At the r2SCAN meta-GGA level, NaAl(SO4)2 in C2/m shows a cell volume V of 278.6 Å³, a number of formula units Z of 2 and a volume per atom of 11.61 Å³. At the r2SCAN meta-GGA level, TaCr2C2 in Cmcm, no. 63 shows a cell volume V of 218.2 Å³ and a number of atoms in the cell of 20. According to DFT (PBEsol), Mo5B2Si in I4/mcm has a cell volume V (Z = 4) of 396.4 Å³ and a volume per atom of 12.39 Å³. According to rev-vdW-DF2, WMoN2 in P63/mmc has a cell volume V (8 atoms) of 80.66 Å³.